Compound; Symmetry; System; Method; Remark; Result
Hg7P6Br4; P21/c; -; r²SCAN; -; "bulk modulus divided by modulus of rigidity 2.05; compressional wave velocity 2.83 km/s; vt 1.54 km/s; average elastic wave velocity vm 1.72 km/s; Debye temperature θD 173 K; theoretical minimum κL 0.38 W m⁻¹ K⁻¹"
Cs2CoSe2; Ibam; -; r2SCAN+rVV10; -; largest sphere-integrated spin magnetic moment 2.31 μ_B
ZrPtBa2O6; Fm-3m; La-for-Ba substitution; r2SCAN with HSE06 band edges; further charges may be stable; PL band width W(300 K) for hole capture by the 0 state 0.67 eV
C20H24N2; P-1; -; r2SCAN+rVV10; -; "single-crystal elastic constant C11 14.8 GPa; single-crystal elastic constant C12 6.2 GPa; single-crystal elastic constant C13 4.7 GPa; single-crystal elastic constant C22 24.1 GPa; single-crystal elastic constant C23 7.5 GPa; single-crystal elastic constant C33 25.6 GPa"
PbC12N4H10Cl2; P-1; conduction electrons; HSE06+SOC; -; "peak thermoelectric power factor per relaxation time at room temperature 6.9 ×10¹⁰ W/(m K² s); peak thermoelectric power factor per relaxation time at 600 K 8.1 ×10¹⁰ W/(m K² s); peak thermoelectric power factor per relaxation time at 900 K 7.2 ×10¹⁰ W/(m K² s)"
CdNiTh; Cmcm; -; r²SCAN; -; "imaginary part of the interband dielectric function at 3 eV 12; imaginary part of the interband dielectric function at 5 eV 7.6"
potassium pentafluoroaluminate; P4/mmm; -; r²SCAN; -; energy separation between the two highest valence bands 0.36 eV
AlTe; P63/mmc; -; r2SCAN+rVV10; -; "aluminum phonon band centre 268 1/cm; tellurium phonon band centre 102 1/cm"